## D019 MoIr<sub>3</sub>
r²SCAN results
worst-axis ρ<sub>0λ</sub>: 9.55 ×10⁻¹⁶ Ω m²

## triclinic Eu<sub>2</sub>Co(SO<sub>4</sub>)<sub>2</sub>(TeO<sub>3</sub>)<sub>2</sub> in P-1, triclinic
r2SCAN+U results
worst-axis ρ<sub>0λ</sub>: 637 ×10⁻¹⁶ Ω m²
transport spin polarization P<sub>t</sub>: 100 %